Simulation summary

r2SCAN meta-GGA gives Al$_{12}$FMg$_{16}$ [No. 8] an energy above hull of 86 meV/atom, a cohesive energy of 2.59 eV/atom, a states at Fermi level of 0.31 per eV per atom, an unenhanced Sommerfeld coefficient of 21.2 mJ/(mol K²) and a density of 2.12 g/cm³. r2SCAN, harmonic, at constant volume gives CdTi$_2$ [No. 139] a harmonic heat capacity at 298 K by r2SCAN of 69.9 J/(mol K).